formula, space group, system, functional, result
TaBa5N4F2, "Amm2, No. 38", -, r2SCAN meta-GGA, electrons outside the atoms per formula unit 0.26
ZnPt6Ir, "C2/m, No. 12", -, r2SCAN meta-GGA, mean Bader charge (Ir) 0.17 e; mean Bader charge (Pt) -0.16 e; mean Bader charge (Zn) 0.78 e
KBa4Sb3O, I4/mcm, -, HSE06 + SOC, "undoped conductivity over relaxation time (a, 900 K) 0.0020 ×10¹⁸ per Ω m s; undoped conductivity over relaxation time (c, 900 K) 0.00016 ×10¹⁸ per Ω m s"
Bi2SeS2, "Immm, No. 71", free holes, HSE06 + SOC, highest power factor over relaxation time (300 K) 13 ×10¹⁰ W/(m K² s); highest power factor over relaxation time (600 K) 35 ×10¹⁰ W/(m K² s); highest power factor over relaxation time (900 K) 51 ×10¹⁰ W/(m K² s)